Q: What does DFT-PBE give for CoNi3Pt8 (Pm-3m)?
A: The conventional cell volume (Z = 1) is 191.9 Å³.

Q: What does DFT-r2SCAN give for Cs2HPO4·2H2O (P21/c)?
A: The unit cell volume is 762.7 Å³, the number of formula units Z is 4 and the volume per atom is 13.62 Å³.

Task: estimate the DFT-r2SCAN result for Mo3Ga2 (P4/mbm).
Answer: volume of the conventional unit cell (10 atoms) 151.5 Å³ and volume per atom 15.15 Å³

Q: What does DFT-PBEsol give for VFeN2 (P-4m2)?
A: The unit-cell volume is 39.52 Å³ and the number of formula units Z is 1.

Task: estimate the r2SCAN+rVV10 result for BaSrRhO4 (I4mm) (remark: doubtful).
Answer: unit cell volume 200.8 Å³, number of formula units Z 2 and volume per atom 14.34 Å³

Task: estimate the DFT-PBEsol result for ZnTaN2 (I41/amd).
Answer: cell volume (16 atoms) 163.1 Å³

Task: estimate the DFT-HSE06 result for orthorhombic PbCl2.
Answer: conventional cell volume 332.5 Å³, number of atoms in the cell 12 and volume per atom 27.71 Å³

Task: estimate the DFT-r2SCAN result for WSiC2 (P-4m2).
Answer: cell volume 47.15 Å³ and number of formula units Z 1

Q: What does r2SCAN+rVV10 give for Mg2CdZnSe4 (I-42m)?
A: The cell volume is 409.6 Å³ and the number of atoms in the cell is 16.

Task: estimate the DFT-PBEsol result for Zr3CN2 (I4/mmm).
Answer: unit cell volume (Z = 2) 145.6 Å³

Task: estimate the DFT-r2SCAN result for L12 AgAu3.
Answer: cell volume V 69.76 Å³ and number of formula units Z 1

Q: What does r2SCAN+rVV10 give for AgTe2 (Pa-3)?
A: The conventional cell volume is 337.1 Å³ and the number of formula units Z is 4.

Task: estimate the DFT-r2SCAN result for La2Zn4GaAl3 (P-4m2).
Answer: unit cell volume (10 atoms) 198.1 Å³

Task: estimate the DFT-r2SCAN result for In2Al8N8SbAs (P-4).
Answer: unit cell volume 272.9 Å³ and number of atoms in the cell 20

Task: estimate the optB86b-vdW result for Cs2LiAlAs2 (Pmma).
Answer: unit cell volume 378.4 Å³ and number of atoms in the cell 12

Q: What does r2SCAN+rVV10 give for Ca3HgTe3Se (Pm-3m)?
A: The volume of the unit cell (8 atoms) is 238.0 Å³.

Q: What does DFT-HSE06 give for La2Zn3Ga2 (C2/m)?
A: The cell volume V (14 atoms) is 307.6 Å³.

Task: estimate the DFT-PBEsol result for LiMgFeO3 (Imm2) (remark: doubtful: it relaxed to a cell whose proportions differ from the given one's by over 8%).
Answer: cell volume V 107.4 Å³, number of atoms in the cell 12 and volume per atom 8.946 Å³

Task: estimate the DFT-PBEsol result for HfZrPd6 (P4/mmm).
Answer: unit cell volume 248.9 Å³ and number of formula units Z 2

Q: What does PBE+D3(BJ) give for 1T-SnSe2 (P-3m1)?
A: The cell volume V (Z = 1) is 76.41 Å³ and the volume per atom is 25.47 Å³.

Task: estimate the DFT-r2SCAN result for YWN3 (C2/c).
Answer: unit cell volume 607.6 Å³ and number of formula units Z 8

Task: estimate the DFT-PBE result for KB2PH8 (Imm2).
Answer: unit-cell volume 303.1 Å³ and number of formula units Z 2

Q: What does DFT-PBE give for MgV6As3P (P-6m2)?
A: The unit cell volume is 162.4 Å³ and the number of atoms in the cell is 11.

Q: What does r2SCAN+U give for LiMgVF7 (C2)?
A: The unit-cell volume (40 atoms) is 440.8 Å³.